Computed values

Co₄GeSi₃ (space group R3)
functional: DFT-PBEsol
cell volume V (hexagonal axes): 261.4 Å³
number of formula units Z: 3

Cd2MgS3 (space group Cc)
functional: DFT-r2SCAN
cell volume V (24 atoms): 586.2 Å³

intermetallic Sc₄WRu₅ (space group P4/mmm)
functional: DFT-r2SCAN
cell volume V (Z = 1): 159.9 Å³

Sr5Ca3 (space group I4/mmm)
functional: SevenNet-l3i5 (machine-learned potential)
cell volume V: 797.5 Å³
number of formula units Z: 2

intermetallic MgY (space group P6̄m2)
functional: MEAM (force field)
cell volume V (6 atoms): 170.9 Å³
volume per atom: 28.48 Å³

francium potassium hydride (Fr₂KH₃) (space group I4/mmm)
functional: DFT-r2SCAN
cell volume V (Z = 2): 368.1 Å³

lead copper hydride (PbCuH₄) (space group P4/mmm)
functional: MACE-MPA-0 (machine-learned potential)
remark: doubtful: it relaxed to a cell whose proportions differ from the given one's by over 8%
cell volume V (6 atoms): 71.79 Å³

SrGeSe2 (space group Cc)
functional: r2SCAN+rVV10
cell volume V (Z = 4): 458.9 Å³

intermetallic MgSc₃Co₂ (space group P4/mmm)
functional: DFT-PBEsol
cell volume V (Z = 1): 104.5 Å³

thallium beryllium bromide (Tl₂BeBr₄) (space group P4₂/mcm)
functional: DFT-r2SCAN
cell volume V (14 atoms): 435.1 Å³
volume per atom: 31.08 Å³

iridium tungsten oxide (Ir₃WO₈) (space group Immm)
functional: DFT-HSE06
cell volume V (Z = 2): 259.2 Å³
volume per atom: 10.80 Å³

intermetallic LaCo₂Ag (space group P4/mmm)
functional: DFT-r2SCAN
cell volume V (Z = 1): 69.50 Å³

zirconium chloride (ZrCl) (space group R3̄m)
functional: vdW-DF-cx
cell volume V (hexagonal axes): 268.2 Å³
number of formula units Z: 6

ordered GaP₀.₅Sb₀.₅ (space group P4̄m2)
functional: PBE+D3(BJ)
cell volume V: 195.3 Å³
number of atoms in the cell: 8

half-Heusler CuMgSb (space group F-43m)
functional: DFT-r2SCAN
cell volume V: 236.7 Å³
number of formula units Z: 4

lutetium osmium boride (LuOs₃B₂) (space group P6/mmm)
functional: DFT-r2SCAN
cell volume V: 78.60 Å³
number of atoms in the cell: 6

ZrCaSiGeO₇ (space group P1)
functional: PET-OMat-S (machine-learned potential)
cell volume V (Z = 1): 146.7 Å³

TaOCl₂ (space group C2/m)
functional: vdW-DF3-opt2
cell volume V (16 atoms): 318.4 Å³
volume per atom: 19.90 Å³

francium gold sulfide (FrAu₃S₂) (space group P3̄m1)
functional: SCAN+rVV10
cell volume V (6 atoms): 172.1 Å³

zirconium cobalt arsenide (ZrCo₂As₂) (space group P3̄m1)
functional: MACE-MPA-0 (machine-learned potential)
cell volume V (5 atoms): 80.15 Å³

Sn4S3Se (space group I4/mmm)
functional: r2SCAN+SOC
cell volume V (16 atoms): 403.5 Å³

GeSb₂SeTe₃ (space group R3m)
functional: vdW-DF-cx
cell volume V (hexagonal axes): 631.1 Å³
number of formula units Z: 3
volume per atom: 30.05 Å³

intermetallic RePt₂Ni (space group P4/mmm)
functional: DFT-PBEsol
cell volume V: 55.07 Å³
number of formula units Z: 1

sodium bismuth chromium fluoride (Na₂BiCrF₈) (space group Cmmm)
functional: r2SCAN+U
cell volume V (24 atoms): 343.2 Å³

B₆PAs₃Sb₂ (space group P3m1)
functional: DFT (LDA)
cell volume V: 175.4 Å³
number of formula units Z: 1

intermetallic Pd₂PtAu₃ (space group P1̄)
functional: DFT-r2SCAN
cell volume V: 194.6 Å³
number of formula units Z: 2

half-Heusler GaPtTa
functional: DFT-HSE06
cell volume V (12 atoms): 217.3 Å³

intermetallic TaTiMn₄ (space group F4̄3m)
functional: DFT-PBEsol
cell volume V: 299.2 Å³
number of formula units Z: 4
volume per atom: 12.47 Å³

intermetallic K₂AgBi (space group Cmcm)
functional: DFT-r2SCAN
cell volume V: 572.5 Å³
number of atoms in the cell: 16

nickel molybdenum oxide (Ni₂Mo₃O₈) (space group P6₃mc)
functional: DFT-r2SCAN
cell volume V: 281.3 Å³
number of formula units Z: 2

mercury manganese sulfide (HgMnS₂) (space group I4̄2d)
functional: DFT-r2SCAN
cell volume V (Z = 4): 376.2 Å³
volume per atom: 23.51 Å³

intermetallic NiPt (space group I4₁/amd)
functional: CHGNet 0.3.0 (machine-learned potential)
cell volume V: 107.0 Å³
number of atoms in the cell: 8
volume per atom: 13.38 Å³